DFT results

When Sn6AgSr2 (Amm2) is calculated with r²SCAN, the elastic stiffness constant C44 is 22.5 GPa, the elastic stiffness constant C55 is 20.9 GPa and the elastic stiffness constant C66 is 33.6 GPa.